Crystal  Space group  Functional  Result
NiPtZn2  P4/mmm  r2SCAN  elastic constant C11 250 GPa; elastic constant C12 133 GPa; elastic constant C13 161 GPa; elastic constant C33 225 GPa; elastic constant C44 98.7 GPa; elastic constant C66 94.1 GPa
Zn3(HPO4)(SeO3)2·H2O  P-1  r2SCAN  elastic constant C24 -9.3 GPa; elastic constant C25 -2.4 GPa; elastic constant C26 0.4 GPa; elastic constant C34 -2.6 GPa; elastic constant C35 -7.2 GPa; elastic constant C36 -2.5 GPa
rock-salt ytterbium monosulfide  Fm-3m  r2SCAN  elastic constant C11 179 GPa; elastic constant C12 12.1 GPa; elastic constant C44 42.0 GPa
CuIn4AlSe8  P-42m  r2SCAN+rVV10 and r2SCAN  elastic constant C11 53.4 GPa; elastic constant C12 30.0 GPa; elastic constant C13 30.6 GPa; elastic constant C33 52.4 GPa; elastic constant C44 26.9 GPa; elastic constant C66 28.6 GPa
Sr2Hf3S8  C2/m  r2SCAN+rVV10  elastic constant C46 4.0 GPa
Mg2ZnP2  P3m1  r2SCAN  elastic constant C11 142 GPa; elastic constant C12 52.3 GPa; elastic constant C13 37.6 GPa; elastic constant C33 107 GPa; elastic constant C44 27.3 GPa; elastic constant C14 -12.7 GPa
Sc5RuGa4  P4/mmm  r2SCAN  elastic constant C11 145 GPa; elastic constant C12 67.6 GPa; elastic constant C13 84.2 GPa; elastic constant C33 100 GPa; elastic constant C44 74.8 GPa; elastic constant C66 77.0 GPa
Y2CoAgC  P4/mmm  r2SCAN  elastic constant C11 210 GPa; elastic constant C12 41.1 GPa; elastic constant C13 42.0 GPa; elastic constant C33 283 GPa; elastic constant C44 39.8 GPa; elastic constant C66 37.6 GPa